First-principles data

C11H18Cl3N2NbO2 [P-1, triclinic] was studied in r2SCAN+rVV10, where its hull distance equals 244 meV atom⁻¹, its cohesive energy (E_coh) equals 4.48 eV/atom and its density equals 1.76 g/cm³.
CsBa2Br5 [P21/c, monoclinic] was studied in r2SCAN+rVV10, where its hull distance equals 0.0 meV atom⁻¹, its cohesive energy (E_coh) equals 4.02 eV/atom and its density equals 4.56 g/cm³. Experiment gives CsBa2Br5 (P21/c) a density of 4.48 g/cm³ (single crystal, Eu-doped).
Within r2SCAN+rVV10, C8H12CuN4O6V2 [P21/c, monoclinic] is found to have a hull distance of 178 meV atom⁻¹, a cohesive energy (E_coh) of 4.89 eV/atom and a density of 2.14 g/cm³.
HfTiCo2Bi2 [Pm, monoclinic] was studied in r2SCAN, where its hull distance equals 8 meV atom⁻¹, its cohesive energy (E_coh) equals 4.47 eV/atom, its density equals 11.3 g/cm³ and its formation energy with SOC equals -0.243 eV/atom.
Within r2SCAN, YBi7Ti6O24 [P1] is found to have a hull distance of 1 meV atom⁻¹, a cohesive energy (E_coh) of 5.53 eV/atom, a density of 7.58 g/cm³ and a formation energy with SOC of -2.380 eV/atom.
K2ZnSbH [P21/m] was studied in r2SCAN+rVV10, where its hull distance equals 21 meV atom⁻¹, its cohesive energy (E_coh) equals 2.17 eV/atom, its density equals 3.13 g/cm³ and its formation energy with SOC equals -0.437 eV/atom.
KNaMnI4 [P21/m, monoclinic] was studied in r2SCAN+U+rVV10, where its hull distance equals 43 meV atom⁻¹, its density equals 3.83 g/cm³ and its formation energy with SOC equals -1.209 eV/atom.
Within r2SCAN+U, Na3MgMn2O6 [P1, triclinic] is found to have a hull distance of 0.0 meV atom⁻¹ and a density of 4.02 g/cm³.
Within r2SCAN, Na2Ru3O8 [C2/m] is found to have a hull distance of 55 meV atom⁻¹, a cohesive energy (E_coh) of 4.67 eV/atom and a density of 4.84 g/cm³.
indium monotelluride (InTe) [R3m, rhombohedral] was studied in r2SCAN+rVV10, where its hull distance equals 0.0 meV atom⁻¹, its cohesive energy (E_coh) equals 3.01 eV/atom, its density equals 5.63 g/cm³ and its formation energy with SOC equals -0.434 eV/atom. Experiment gives InTe (I4/mcm) a formation enthalpy of -17.2 kcal/mol (298 K). Experiment gives InTe (tetragonal, I4/mcm) a density of 6.29 g/cm³.
Within r2SCAN, CaIr2As2 [P3221, trigonal] is found to have a hull distance of 58 meV atom⁻¹, a cohesive energy (E_coh) of 5.09 eV/atom, a density of 9.59 g/cm³ and a formation energy with SOC of -0.649 eV/atom.
Within r2SCAN+U+rVV10, CoPdBr4 [C2/c, monoclinic] is found to have a hull distance of 36 meV atom⁻¹ and a density of 5.16 g/cm³.
C14H8Cl4N2OS [P-1, triclinic] was studied in r2SCAN+rVV10, where its hull distance equals 329 meV atom⁻¹, its cohesive energy (E_coh) equals 4.97 eV/atom and its density equals 1.79 g/cm³.
YCuSe2 [P3m1] was studied in r2SCAN, where its hull distance equals 12 meV atom⁻¹, its cohesive energy (E_coh) equals 4.69 eV/atom and its density equals 5.58 g/cm³. In experiments on YCuSe2 (trigonal, P-3), the density is 5.57 g/cm³ (X-ray).
Cu6SnWS8 [F-43m] was studied in r2SCAN, where its hull distance equals 0.0 meV atom⁻¹, its cohesive energy (E_coh) equals 4.13 eV/atom, its density equals 4.95 g/cm³ and its formation energy with SOC equals -0.486 eV/atom. Measurements on Cu6SnWS8 (F-43m) find a density of 4.88 g/cm³ (kiddcreekite, cubic, X-ray density).
Within r2SCAN, ScPaGeO6 [P-31c] is found to have a hull distance of 75 meV atom⁻¹, a cohesive energy (E_coh) of 6.61 eV/atom, a density of 6.82 g/cm³ and a formation energy with SOC of -3.143 eV/atom.
Cs3Sr2CaF9 [P-3m1, trigonal] was studied in r2SCAN, where its hull distance equals 13 meV atom⁻¹, its cohesive energy (E_coh) equals 4.74 eV/atom and its density equals 4.25 g/cm³.
RbTl2ErBr6 [R3, rhombohedral] was studied in r2SCAN+rVV10 (remark: 4f levels left out), where its hull distance equals 38 meV atom⁻¹, its density equals 5.07 g/cm³ and its formation energy with SOC equals -1.584 eV/atom.
Within r2SCAN+rVV10, InCl2 [Pnna] is found to have a hull distance of 54 meV atom⁻¹, a cohesive energy (E_coh) of 3.02 eV/atom and a density of 3.41 g/cm³. As measured, InCl2 (orthorhombic) has a density of 3.64 g/cm³.
Within r2SCAN, RbRhSe2 [R-3m, rhombohedral] is found to have a hull distance of 0.0 meV atom⁻¹, a cohesive energy (E_coh) of 3.65 eV/atom and a density of 5.97 g/cm³.
Within r2SCAN, NaTl2SbO6 [R3, rhombohedral] is found to have a hull distance of 27 meV atom⁻¹, a cohesive energy (E_coh) of 3.74 eV/atom, a density of 8.07 g/cm³ and a formation energy with SOC of -1.235 eV/atom.
In3HfI7 [Cm, monoclinic] was studied in r2SCAN+rVV10, where its hull distance equals 66 meV atom⁻¹, its cohesive energy (E_coh) equals 2.96 eV/atom, its density equals 5.15 g/cm³ and its formation energy with SOC equals -0.686 eV/atom.
K2TlFeF6 [P21/c, monoclinic] was studied in r2SCAN+U, where its hull distance equals 19 meV atom⁻¹, its density equals 4.34 g/cm³ and its formation energy with SOC equals -2.680 eV/atom.
NaIrCdH6 [F-43m] was studied in r2SCAN, where its hull distance equals 0.0 meV atom⁻¹, its cohesive energy (E_coh) equals 2.85 eV/atom, its density equals 6.61 g/cm³ and its formation energy with SOC equals -0.265 eV/atom.